We ran r²SCAN+rVV10 on NbSeS [P-6m2, #187] and found that its magnetic moment is 0.80 μB per formula unit.